Computed values

Formula  Space group  Functional  Result
ScY₂  Cm, No. 8  r2SCAN  elastic constant (C46) -0.8 GPa
orthorhombic CaCl₂  Pnnm, No. 58  r2SCAN+rVV10  elastic constant (C11) 35.9 GPa; elastic constant (C12) 26.1 GPa; elastic constant (C13) 16.6 GPa; elastic constant (C22) 40.4 GPa; elastic constant (C23) 20.8 GPa; elastic constant (C33) 53.3 GPa
Al₃Cu₂FeScZr₂  Amm2, No. 38  r2SCAN  elastic constant (C11) 178 GPa; elastic constant (C12) 93.2 GPa; elastic constant (C13) 83.7 GPa; elastic constant (C22) 176 GPa; elastic constant (C23) 79.5 GPa; elastic constant (C33) 185 GPa
CrGaTe₃  Pnma, No. 62  r2SCAN+rVV10  elastic constant (C11) 40.7 GPa; elastic constant (C12) 17.0 GPa; elastic constant (C13) 21.7 GPa; elastic constant (C22) 84.5 GPa; elastic constant (C23) 11.7 GPa; elastic constant (C33) 38.6 GPa
Mg3Ga12Al  P4/mmm  r2SCAN  elastic constant (C11) 80.7 GPa; elastic constant (C12) 51.3 GPa; elastic constant (C13) 48.0 GPa; elastic constant (C33) 87.0 GPa; elastic constant (C44) 14.8 GPa; elastic constant (C66) 13.9 GPa
CsCu5S3  Pmma  r2SCAN  elastic constant (C11) 83.0 GPa; elastic constant (C12) 27.9 GPa; elastic constant (C13) 27.6 GPa; elastic constant (C22) 98.8 GPa; elastic constant (C23) 25.2 GPa; elastic constant (C33) 47.0 GPa
Ba2Sm2Fe4O11  Cmmm  r2SCAN+U  elastic constant (C44) 78.9 GPa; elastic constant (C55) 120 GPa; elastic constant (C66) 73.2 GPa
C₁₀H₁₈N₂NiO₈  P2₁/c, No. 14  r2SCAN+rVV10  elastic constant (C11) 36.6 GPa; elastic constant (C12) 11.1 GPa; elastic constant (C13) 18.4 GPa; elastic constant (C22) 33.1 GPa; elastic constant (C23) 13.2 GPa; elastic constant (C33) 46.3 GPa